DFT results

DFT (r2SCAN) gives nickel ditelluride in #58 a cell volume of 136.7 Å³ and a number of formula units Z of 2.

DFT (PBE) gives FeTaAs in #62 a cell volume V (12 atoms) of 167.6 Å³.

r²SCAN+U predicts that iron(III) niobate in #30 has a unit-cell volume of 131.4 Å³, a number of atoms in the cell of 12 and a volume per atom of 10.95 Å³.

DFT (r2SCAN) predicts that NdCoSb2 in P4/nmm has a cell volume (Z = 2) of 189.8 Å³.